V2S3Te (P3m1) / HSEsol (remark: another spin order may be lower) / total spin moment 2.21 μB per formula unit
N30 Pd8 Zr33 (#139) / r2SCAN / total magnetic moment per formula unit 0.00 μ_B
eta8-Cu5Sn4 / r2SCAN / net moment 0.00 μB/formula unit
Al3 Ti2 Zr3 (#193) / r2SCAN / total spin moment 0.00 μB per formula unit
Sb1 Se4 V1 (#10) / LDA / total spin moment per formula unit 0.00 μB
Ca2AsCl (R-3m) / HSEsol / total magnetic moment per formula unit 0.00 μB
Eu3 Sn1 Te5 Zn1 (#160) / r2SCAN (remark: another spin order may be lower) / total spin moment per formula unit 21.00 μB
Ba1 Zn1 (#221) / r2SCAN / total spin moment 0.00 μB per formula unit